First-principles data

monoclinic K₃NaW₂O₈ (C2/c) by DFT-r2SCAN → largest ω_LO among the polar modes 951 cm-1
orthorhombic Y₂BeO₄ (Pnma) by DFT-r2SCAN → G-modulus 64.3 GPa, tensile modulus 163 GPa, Poisson coefficient 0.27, crystal density 4.58 g/cm^3, bulk modulus −V(∂P/∂V) 111 GPa, elastic anisotropy index Aᵁ 0.59
cubic Mo₃PdN (Pm3̄m) by DFT-r2SCAN → E_f -0.14 eV atom⁻¹
SrAu2GeSe4 (I222) by HSE06 with spin–orbit coupling → thermopower of the undoped material at 600 K assuming DOS-proportional scattering -26 μV/K, thermopower of the undoped material at 900 K assuming DOS-proportional scattering 51 μV/K
amorphous Si55B23Al22 oxide by r2SCAN+rVV10 (remark: a learned potential made the glass) → mass per unit volume 2.203 g/cm^3, tensile modulus 58.123 GPa, average coordination number of the cations 3.804, avg. bond length 1.604 Å, formation energy E_f -2.893 eV atom⁻¹
tetragonal Sc₃Ti₃Ru₂Al₄ (I4/mmm), under +2.25% shear between [100] and [001] by DFT-PBEsol (remark: without LO-TO splitting) → ω_max(Γ) 359 cm-1
Cu2NiSi (Cmce), (100) surface, no spin by DFT-r2SCAN → surface formation energy 1.62 J/m^2
LiNbO₃ (112̄0)/Tl (0001) interface by r2SCAN+rVV10 with HSE06 band edges → electron injection barrier 0.628 eV
LaCuPdAu (Pmmm) by PBEsol+SOC → electronic density of states near the Fermi level (within about 0.2 eV) 0.590 states/eV per atom, average v_F 4.284 10⁵ m/s
monoclinic La₂IrZn₂ (C2/m), Ir-193 Mossbauer data by DFT-r2SCAN → Ir isomer shift relative to Ir metal 1.70 mm/s
TlMnSeF2 (P4/mmm) by DFT-r2SCAN → mean Tl Bader volume 25.6 Å³, mean Mn Bader volume 10.2 Å³, mean Se Bader volume 26.6 Å³, mean F Bader volume 15.0 Å³
monoclinic LaHfAuAs₃ (P2₁/m) by DFT-r2SCAN → DOS at the Fermi level 0.33 per eV per atom
trigonal Sr₃ScRu₂O₉ (P3̄m1) by DFT-r2SCAN → plasma frequency ω_p 1.93 eV, Fermi velocity v_F (rms) 3.50 ×10⁵ m/s, electrical resistivity times electron MFP 46.7 ×10⁻¹⁶ Ω m², minimum plasma energy ħω_p 0.13 eV, largest intraband plasma frequency 2.36 eV, ρ_0λ along the best axis 31.2 ×10⁻¹⁶ Ω m²
TiSnO4 (I41md), Ti 2p3/2 core level by DFT-HSE06 → binding energy below the valence band edge 455.93 eV
monoclinic TiMoSe₄ (Cm), neutral selenium antisite on the molybdenum site, 36-atom simulation cell, with respect to the elemental phases by r2SCAN+D3(BJ) → E_f 2.91 eV
orthorhombic SiAs₂ (Pbam) by r2SCAN with spin–orbit coupling (remark: The undoped crystal's own electrons and holes change the coefficient by 10 μV/K or more up to 10¹⁸ per cm³ at 900 K, and the second set's often at heavier doping and lower temperature too. Those values hang on the gap, and on giving electrons and holes the same relaxation time. r2SCAN usually makes a gap too narrow. HSE06 gives these bands a gap of 1.50 eV) → intrinsic carrier conc. (T = 600 K) 5.7e+14 cm^-3, intrinsic carrier conc. (T = 900 K) 6.7e+16 cm^-3
TlSrMnBr5 (C2/c) by r2SCAN+U+rVV10 → magnitude of the Mn spin magnetic moment with spin-orbit coupling 4.43 Bohr magnetons
monoclinic Cs₂Pb₂STe₂ (C2/m) by TPSS → E_f -0.73 eV atom⁻¹
triclinic C₈H₂₀Ga₂O₂ (P1̄) by r2SCAN+rVV10 → E above hull 200 meV/atom, cohesive energy 3.98 eV atom⁻¹, crystal density 1.62 g/cm^3
amorphous ZrSiO4, O vacancy, mean over sites, Fermi level at the valence band's top, against O2 molecules by DFT-HSE06 (remark: this method failed its lab check; a learned potential made the glass) → E_f (q = +2) -2.96 eV, E_f (q = +1) 1.39 eV, E_f (q = 0) 5.12 eV, E_f (q = -1) 10.14 eV
rhombohedral LaAu₁₂Al₆ (R3̄m) by DFT-r2SCAN → E_f -0.39 eV atom⁻¹
monoclinic La₃Tl₃S₃TeSe₂ (Cm), under +5.4% shear between [100] and [010] by DFT-r2SCAN (remark: without LO-TO splitting) → ω_max(Γ) 225 cm-1
rhombohedral CdSnBr₆ (R3̄) by DFT-PBEsol → strong-absorption edge at α = 10 × 10⁴ cm⁻¹ 1.835 eV, optical reflectivity at a wavelength of 589 nm 23.43 %, real part of the complex refractive index at 589 nm 2.594, imaginary refractive index (589 nm) 0.797, real part of the complex refractive index at 193 nm 1.871, imaginary refractive index (193 nm) 1.326
tetragonal Y₂TaPt₄Ga₃ (P4̄m2) by DFT-r2SCAN → yttrium 4d density of states at the Fermi energy per eV per yttrium atom 0.92, tantalum 5d density of states at the Fermi energy per eV per tantalum atom 1.77, platinum 5d density of states at the Fermi energy per eV per platinum atom 0.27, gallium 4s density of states at the Fermi energy per eV per gallium atom 0.046, gallium 4p density of states at the Fermi energy per eV per gallium atom 0.42